Calculated properties

r²SCAN run on GaAg4Mg (P4/mmm, no. 123) finished: 400–700 nm absorption cross section per volume of a sphere in water in the small-particle limit = 15 μm²/μm³, 700–1350 nm absorption cross section per volume of a sphere in water in the small-particle limit = 2.2 μm²/μm³
r²SCAN run on Ru2La3Ge4 (C2/m, no. 12) finished: 400–700 nm absorption cross section per volume of a sphere in water in the small-particle limit = 15 μm²/μm³, 700–1350 nm absorption cross section per volume of a sphere in water in the small-particle limit = 6.2 μm²/μm³
r²SCAN run on RuV3Ti2 (R-3m, no. 166) finished: 400–700 nm absorption cross section per volume of a sphere in water in the small-particle limit = 11 μm²/μm³, 700–1350 nm absorption cross section per volume of a sphere in water in the small-particle limit = 2.7 μm²/μm³
r²SCAN run on Zn4PdBa2Ge3 (P-4m2, no. 115) finished: 400–700 nm absorption cross section per volume of a sphere in water in the small-particle limit = 12 μm²/μm³, 700–1350 nm absorption cross section per volume of a sphere in water in the small-particle limit = 6.2 μm²/μm³
r²SCAN run on Ir5RuV2 (Amm2, no. 38) finished: 400–700 nm absorption cross section per volume of a sphere in water in the small-particle limit = 5.1 μm²/μm³, 700–1350 nm absorption cross section per volume of a sphere in water in the small-particle limit = 2.4 μm²/μm³
r²SCAN run on InRhRuSc (Pmmm, no. 47) finished: 400–700 nm absorption cross section per volume of a sphere in water in the small-particle limit = 13 μm²/μm³, 700–1350 nm absorption cross section per volume of a sphere in water in the small-particle limit = 7.1 μm²/μm³
r²SCAN run on Mn3InC (Pm-3m) finished: 400–700 nm absorption cross section per volume of a sphere in water in the small-particle limit = 14 μm²/μm³, 700–1350 nm absorption cross section per volume of a sphere in water in the small-particle limit = 4.3 μm²/μm³
r2SCAN+rVV10 run on CoRuS2 (P-4m2) finished: 400–700 nm absorption cross section per volume of a sphere in water in the small-particle limit = 13 μm²/μm³, 700–1350 nm absorption cross section per volume of a sphere in water in the small-particle limit = 3.9 μm²/μm³
r²SCAN run on CuPdZrSi2 (I-4m2, no. 119) finished: 400–700 nm absorption cross section per volume of a sphere in water in the small-particle limit = 14 μm²/μm³, 700–1350 nm absorption cross section per volume of a sphere in water in the small-particle limit = 6.5 μm²/μm³
r²SCAN run on Pt5IrSc4 (C2/m, no. 12) finished: 400–700 nm absorption cross section per volume of a sphere in water in the small-particle limit = 17 μm²/μm³, 700–1350 nm absorption cross section per volume of a sphere in water in the small-particle limit = 4.7 μm²/μm³
r²SCAN run on Hg2(HF2)F4 (C2/m) finished: 400–700 nm absorption cross section per volume of a sphere in water in the small-particle limit = 7.8 μm²/μm³, 700–1350 nm absorption cross section per volume of a sphere in water in the small-particle limit = 23 μm²/μm³
r2SCAN+rVV10 run on ordered LaSb0.25As0.75 (Pmmm, no. 47) finished: 400–700 nm absorption cross section per volume of a sphere in water in the small-particle limit = 10 μm²/μm³, 700–1350 nm absorption cross section per volume of a sphere in water in the small-particle limit = 4.7 μm²/μm³